## Ni$_3$In$_2$S$_2$ shandite
DFT-r2SCAN results
mean Bader charge (Ni): 0.04 e
mean Bader charge (In): 0.69 e
mean Bader charge (S): -0.76 e

## Ag$_3$SbO$_4$ (P4$_1$22, #91), free holes
r2SCAN + spin-orbit coupling results
remark: The undoped crystal's own electrons and holes change the coefficient by 10 μV/K or more up to 10¹⁹ per cm³ at 300 K, up to 10²⁰ at 600 K and up to 10²¹ at 900 K, and the second set's often at heavier doping and lower temperature too. Those values, of which some even have their sign reversed, hang on the gap, and on giving electrons and holes the same relaxation time. r2SCAN usually makes a gap too narrow. HSE06 gives these bands a gap of 1.04 eV
highest power factor over relaxation time (300 K): 11 ×10¹⁰ W/(m K² s)
highest power factor over relaxation time (600 K): 16 ×10¹⁰ W/(m K² s)
highest power factor over relaxation time (900 K): 13 ×10¹⁰ W/(m K² s)

## ScGe (Cmcm, #63), dilute P impurity
DFT-r2SCAN results
remark: it replaces Ge
heat of solution at saturation: 0.88 eV
change of volume: -4.0 Å³ per solute atom

## Ti2Pd3Au6 (C2/m)
DFT-r2SCAN results
shear modulus: 53.2 GPa
Young's modulus: 145 GPa
Poisson ratio: 0.36
density: 14.9 g/cm³
hydrostatic bulk modulus: 172 GPa
universal anisotropy index: 1.1

## Al$_3$P$_2$As (I$\bar{4}$m2, #119)
DFT-PBEsol results
remark: without LO-TO splitting
highest zone-center phonon frequency: 436 cm⁻¹

## Ta4NbMo5 (P4/mmm)
DFT-PBEsol results
elastic constant C33: 409.3 GPa
elastic constant C44: 70.07 GPa
Poisson's ratio (Hill average): 0.339
longitudinal speed of sound in a polycrystal: 5.230 km/s
transverse speed of sound in a polycrystal: 2.581 km/s
elastic Debye temperature: 340.1 K

## a-Ta$_2$O$_5$–HfO$_2$–Y$_2$O$_3$ (57.6 mol% Ta$_2$O$_5$, 30.5 mol% HfO$_2$, 11.9 mol% Y$_2$O$_3$)
r2SCAN+rVV10 results
remark: a learned potential made the glass; this method failed its lab check; its conductivities tend to be low
Allen-Feldman thermal conductivity (100 K): 0.371 W/(m K)
Allen-Feldman thermal conductivity (150 K): 0.499 W/(m K)
Allen-Feldman thermal conductivity (200 K): 0.593 W/(m K)
Allen-Feldman thermal conductivity (250 K): 0.662 W/(m K)
Allen-Feldman thermal conductivity (400 K): 0.780 W/(m K)
Allen-Feldman thermal conductivity (500 K): 0.819 W/(m K)

## RbLiOsO$_4$ (I$\bar{4}$, #82)
r2SCAN + spin-orbit coupling results
valence spin splitting: 17 meV
valence spin splitting coefficient α: 0.11 eV Å
conduction spin splitting: 140 meV

## Ti$_5$IrGa$_2$ (I4/mmm, #139)
DFT-r2SCAN results
mean Bader charge (Ti): 0.99 e
mean Bader charge (Ir): -2.74 e
mean Bader charge (Ga): -1.11 e

## MgRhCuAu (Pmmm, #47)
DFT-r2SCAN results
shear modulus: 50.5 GPa
Young's modulus: 136 GPa
Poisson ratio: 0.34
density: 11 g/cm³
hydrostatic bulk modulus: 144 GPa
universal anisotropy index: 2.9

## Mn$_2$O$_3$F (Amm2, #38), at 300 kelvin
r2SCAN+U results
median speed (heat carriers along the best direction): 3.8 km/s
median lifetime (heat carriers along the best direction): 6.6 ps

## C4H7AgN2O3 (C222_1)
r2SCAN+rVV10 results
energy above hull: 153 meV/atom
cohesive energy: 4.51 eV/atom
density: 2.63 g/cm³

## ordered MoSe$_{0.5}$S$_{1.5}$ (P$\bar{6}$m2, #187), at 300 kelvin
r2SCAN+rVV10 results
lattice thermal conductivity: 56 W/(m K)
isotopically pure lattice thermal conductivity: 65 W/(m K)
lattice thermal conductivity in 100 nm grains: 23 W/(m K)
lattice thermal diffusivity: 29 mm²/s
isochoric heat capacity: 1.90 MJ/(m³ K)
heat capacity weighted anharmonic linewidth percent of frequency: 0.22

## Hg$_2$P$_2$Se$_6$ (C2/c, #15)
r2SCAN+rVV10 shifted to the HSE06 gap results
calculated onset above band gap: 0.15 eV
onset of direct absorption at 10 per μm: 2.68 eV
direct absorption at 589 nm: 1.2 per μm
efficiency of an ideal solar cell 0.5 μm thick by direct absorption: 20.7 %

## Ba$_2$Sc$_2$O$_5$ (Pbam, #55)
DFT-r2SCAN results
density: 5.24 g/cm³
energy above competing phases: 18 meV/atom
cohesive energy: 6.35 eV/atom

## Sr$_2$La$_6$Cu$_3$IrO$_{16}$ (C2/m, #12)
DFT-r2SCAN results
effective density of valence states at 300 K: 5.1e+20 per cm³
distance to the next valence band of its spin: 0.09 eV
distance to the valence top of the other spin: 0.03 eV